ordered MgI₀.₇₅Br₁.₂₅ (Cm) | r2SCAN+rVV10 (remark: doubtful: it includes the strain energy of another functional's geometry) | ΔE_mix vs. P-3m1 MgBr₂ and P-3m1 MgI₂: 14.15 meV per atom